First-principles data

r2SCAN + SOC gives monoclinic Fe2Se3S [#6] a SOC-induced valence-band spin splitting of 3 meV, a spin splitting ΔCB of 0.00 meV and a SOC-induced spin-splitting parameter α (conduction band) of 0.05 eV Å.

r2SCAN+U and HSE06 gives triclinic MgW4O12 [#1] a strongest infrared line wavenumber of 623 cm-1, an intensity of the strongest infrared line of 5517 km/mol, a total infrared intensity of 33628 km/mol and a highest LO frequency of the IR-active modes of 969 cm-1.